First-principles data

## BaSr3Mg2As4 (space group Cm), on the lattice of BaSr3Mg2P4
DFT (PBEsol) results
lowest optical phonon at the zone centre (negative if imaginary): 66.66 cm⁻¹

## BaLaO<sub>6</sub>Sc<sub>2</sub> (space group Fm-3m)
hybrid DFT (HSE06) results
remark: without LO-TO splitting
top optical phonon: 763 cm⁻¹

## CaRh2O4 (space group Pnma)
DFT (r2SCAN) results
rms displacement along one axis at 0 K (Ca): 0.045 Å
rms displacement along one axis at 0 K (Rh): 0.029 Å
rms displacement along one axis at 0 K (O): 0.051 Å

## half-Heusler FeNiSb
DFT (r2SCAN) results
density: 7.94 g/cm³
energy above competing phases: 108 meV/atom
cohesive energy: 4.00 eV/atom
states at Fermi level: 0.09 per eV per atom